Compound  Symmetry  Theory  Remark  Result
Nb2O2(Se2O5)(SeO3)2  Pc  r2SCAN+rVV10  -  conventional cell volume 535.4 Å³; number of atoms in the cell 38
AlAgF6  R-3  SevenNet-l3i5 (machine-learned potential)  -  unit cell volume (hexagonal axes) 311.8 Å³; number of formula units Z 3
Ag2PtCuAl2  C2  AM05  doubtful: the cells may differ in a second way, such as a distortion that only some of them made, so their differences needn't come from the stated change  volume of the unit cell (12 atoms) 180.4 Å³
HgO  F-43m  SevenNet-0+D3(BJ) (machine-learned potential)  -  unit cell volume 144.2 Å³; number of atoms in the cell 8
MgZnPt3Si  R3m  PET-OMAD-S (machine-learned potential)  -  unit cell volume (hexagonal axes) 279.6 Å³; number of formula units Z 3
Ag2MnSiO4  Pmn2_1  r2SCAN+rVV10  -  cell volume (Z = 2) 210.2 Å³
EuNi5  P6/mmm  PBEsol  -  cell volume (6 atoms) 80.00 Å³
ZnWN2  P63mc  r2SCAN  -  cell volume V 84.08 Å³; number of atoms in the cell 8
CrFeP2  Pmn2_1  r2SCAN  -  unit cell volume 98.72 Å³; number of atoms in the cell 8
Sc6AlN7  I4/mmm  r2SCAN  -  cell volume V 310.4 Å³; number of atoms in the cell 28
Cs4Pd2TeSe3  Pm  r2SCAN  -  unit cell volume 343.1 Å³; number of atoms in the cell 10; volume per atom 34.31 Å³
Zr2Ti3N5  C2/m  PET-OMAD-S (machine-learned potential)  -  volume of the conventional unit cell 206.5 Å³; number of formula units Z 2
NaCd13  Fm-3c  PBEsol  -  unit cell volume 2557 Å³; number of atoms in the cell 112
In8NP7  P-4m2  PET-OMat-S (machine-learned potential)  -  volume of the conventional unit cell (16 atoms) 398.4 Å³
MgCd3SSe3  R3m  HSE06  -  conventional cell volume (hexagonal axes, 24 atoms) 658.4 Å³
Si5C3Ge2  Cm  LDA  -  cell volume V 267.5 Å³; number of atoms in the cell 20
Nb3Si2  P4/mbm  MS-B86bl  -  volume of the unit cell (Z = 2) 158.3 Å³
TaNbWRu  F-43m  r2SCAN  -  volume of the conventional unit cell (Z = 4) 260.1 Å³
Al5N4Sb  I-4m2  LDA  -  cell volume 262.4 Å³; number of formula units Z 2
MnFeGe  P-3m1  r2SCAN  -  volume of the unit cell 78.78 Å³; number of formula units Z 2
ScW5  P2/m  r2SCAN+SOC  -  unit-cell volume 98.49 Å³; number of atoms in the cell 6
chalcopyrite copper gallium sulfide  -  r2SCAN  -  unit-cell volume 297.5 Å³; number of formula units Z 4
Zn7Nb2N8  F-43m  r2SCAN  -  unit cell volume (68 atoms) 823.5 Å³; volume per atom 12.11 Å³
CsNaAg2Se2  P-3m1  WC  -  volume of the conventional unit cell 155.4 Å³; number of atoms in the cell 6